DFT results

formula, case, method, transition level ε(3-/-) measured from the VBM [eV], transition level ε(3-/-) measured down from the CBM [eV]
brownmillerite Sr2ScGaO5, v_Sc defect, HSE06, 1.51, 3.00